Simulation summary

Q: What does r2SCAN+U give for K3Ni2O4 (P2_1/m, monoclinic)?
A: The average volume of potassium atoms by Bader partitioning is 19.6 Å3, the average volume of nickel atoms by Bader partitioning is 12.8 Å3 and the average volume of oxygen atoms by Bader partitioning is 14.8 Å3.

Task: estimate the r2SCAN+rVV10 result for C10H12ClF6N4OPPtS (P-1, triclinic).
Answer: average volume of sulfur atoms by Bader partitioning 10.2 Å3, average volume of chlorine atoms by Bader partitioning 30.7 Å3 and average volume of fluorine atoms by Bader partitioning 14.7 Å3

Q: What does r2SCAN give for Si7Ti4Zn (I-4m2, tetragonal)?
A: The average volume of titanium atoms by Bader partitioning is 9.9 Å3, the average volume of zinc atoms by Bader partitioning is 13.4 Å3 and the average volume of silicon atoms by Bader partitioning is 17.0 Å3.

Task: estimate the r2SCAN result for GeRh2SiSr (P4/nmm, tetragonal).
Answer: average volume of strontium atoms by Bader partitioning 16.7 Å3, average volume of rhodium atoms by Bader partitioning 20.9 Å3, average volume of germanium atoms by Bader partitioning 16.9 Å3 and average volume of silicon atoms by Bader partitioning 14.8 Å3

Task: estimate the r2SCAN+rVV10 result for Br9CaCs3Hg2 (P-3m1, trigonal).
Answer: average volume of cesium atoms by Bader partitioning 40.5 Å3, average volume of calcium atoms by Bader partitioning 13.2 Å3, average volume of mercury atoms by Bader partitioning 20.3 Å3 and average volume of bromine atoms by Bader partitioning 38.6 Å3

Task: estimate the r2SCAN result for W3B2 (Immm).
Answer: average volume of tungsten atoms by Bader partitioning 13.8 Å3 and average volume of boron atoms by Bader partitioning 8.4 Å3

Q: What does r2SCAN give for La8Rh2Ru3 (C2/m, monoclinic)?
A: The average volume of lanthanum atoms by Bader partitioning is 28.7 Å3, the average volume of ruthenium atoms by Bader partitioning is 31.4 Å3 and the average volume of rhodium atoms by Bader partitioning is 33.0 Å3.

Q: What does r2SCAN give for NaCr2CmO8 (I-4m2)?
A: The average volume of sodium atoms by Bader partitioning is 8.0 Å3, the average volume of chromium atoms by Bader partitioning is 7.0 Å3, the average QTAIM atomic volume of Cm is 16.5 Å3 and the average volume of oxygen atoms by Bader partitioning is 15.8 Å3.

Task: estimate the r2SCAN+rVV10 result for CsKPo (Pnma, orthorhombic).
Answer: average volume of cesium atoms by Bader partitioning 45.2 Å3, average volume of potassium atoms by Bader partitioning 24.6 Å3 and average volume of polonium atoms by Bader partitioning 72.1 Å3

Task: estimate the r2SCAN result for As3BaPd4 (P4/mmm, tetragonal).
Answer: average volume of barium atoms by Bader partitioning 27.1 Å3, average volume of palladium atoms by Bader partitioning 18.5 Å3 and average volume of arsenic atoms by Bader partitioning 21.0 Å3

Task: estimate the r2SCAN+rVV10 result for CsKS3Ti (C2/c, monoclinic).
Answer: average volume of cesium atoms by Bader partitioning 38.3 Å3, average volume of potassium atoms by Bader partitioning 21.2 Å3, average volume of titanium atoms by Bader partitioning 9.7 Å3 and average volume of sulfur atoms by Bader partitioning 34.2 Å3

Task: estimate the r2SCAN result for Au2Zn3 (Cmcm, orthorhombic).
Answer: average volume of gold atoms by Bader partitioning 20.2 Å3 and average volume of zinc atoms by Bader partitioning 12.1 Å3